Simulation summary

At the r2SCAN level, KIr4B4 in P4_2/n, #86 shows a volume of the conventional unit cell (Z = 2) of 232.0 Å³.

According to HSE06, CsSnSe3 in P-1, #2 has a volume of the unit cell of 374.7 Å³, a number of formula units Z of 2 and a volume per atom of 37.47 Å³.

According to PBEsol, Ta3Rh in Pm-3n, #223 has a unit-cell volume (8 atoms) of 133.4 Å³.

At the r2SCAN level, La2Pd3Cu2 in Cmcm, #63 shows a cell volume (28 atoms) of 567.0 Å³ and a volume per atom of 20.25 Å³.

At the SevenNet-l3i5 (machine-learned potential) level, PbFCl-type BaFCl shows a unit cell volume (6 atoms) of 146.1 Å³.

According to MACE-MPA-0 (machine-learned potential), Pb3Zr2SnO9 in Pm, #6 has a cell volume V of 224.3 Å³ and a number of atoms in the cell of 15.

According to r2SCAN, Sc2GaN3 in I4/mmm, #139 has a unit cell volume of 130.8 Å³ and a number of formula units Z of 2.

According to PBE, MgY2NiCu in Cmmm, #65 has a cell volume of 421.8 Å³ and a number of formula units Z of 4.

According to r2SCAN, Ca4Ga3Ge in Pmm2 has a unit cell volume of 207.7 Å³, a number of formula units Z of 1 and a volume per atom of 25.96 Å³.

At the PET-MAD-S 1.6 (machine-learned potential) level, Li4AsH in I41/a shows a unit cell volume of 366.0 Å³, a number of atoms in the cell of 24 and a volume per atom of 15.25 Å³.

According to PET-MAD-S 1.6 (machine-learned potential), tetragonal perovskite BaTiO3 has a unit cell volume (5 atoms) of 64.72 Å³.

At the GFN1-xTB (tight binding) level, B4P2NSb in P-4m2, #115 shows a unit cell volume (8 atoms) of 91.66 Å³.

At the HSE06 level, LaLuGeN2O2 in P3m1, #156 shows a unit-cell volume of 116.2 Å³, a number of atoms in the cell of 7 and a volume per atom of 16.60 Å³.

According to BEEF-vdW, WIr2Co in Ama2, #40 (remark: doubtful) has a volume of the conventional unit cell of 223.6 Å³ and a number of atoms in the cell of 16.

According to r2SCAN, GdVO4 in I4_1/a, #88 has a unit cell volume (Z = 4) of 292.6 Å³.

At the TM level, CdHg3S4 in P-43m, #215 shows a volume of the unit cell of 206.1 Å³ and a number of formula units Z of 1.